Computed values

## In2Al4P3Sb3 in P3m1
hybrid DFT (HSE06) results
cell volume V: 317.4 Å³
number of formula units Z: 1

## HgPdSe₂ in C2/m
r²SCAN+rVV10 results
cell volume V (8 atoms): 185.5 Å³

## Rh in Fm3̄m
DFT (r2SCAN) results
cell volume V (4 atoms): 55.78 Å³

## HfO3 in Cmcm
rev-vdW-DF2 results
cell volume V: 187.8 Å³
number of atoms in the cell: 16

## ordered Mg₀.₅Zn₀.₅Te in R3m
r²SCAN+rVV10 results
cell volume V (hexagonal axes): 735.8 Å³
number of atoms in the cell: 24

## Ru₂Ge₃ in Pbcn
DFT (r2SCAN) results
cell volume V (Z = 8): 607.2 Å³
volume per atom: 15.18 Å³

## ilmenite-type NiTiO₃
DFT-PBEsol results
cell volume V (hexagonal axes): 294.0 Å³
number of atoms in the cell: 30
volume per atom: 9.800 Å³

## ZrRhIrPt in Pmmm
DFT (r2SCAN) results
cell volume V (Z = 1): 62.28 Å³
volume per atom: 15.57 Å³

## Sr₆Te₂SeI₆ in C2/m
HSE06+D3 results
cell volume V: 1254 Å³
number of formula units Z: 2

## Ti2Ni4Zn3 in C2/m
DFT (r2SCAN) results
cell volume V (Z = 2): 223.2 Å³
volume per atom: 12.40 Å³

## SrPdAs in I4₁md
hybrid DFT (HSE06) results
cell volume V (12 atoms): 280.5 Å³

## Ca₂Pd₂Ga in Immm
DFT (r2SCAN) results
cell volume V: 215.0 Å³
number of atoms in the cell: 10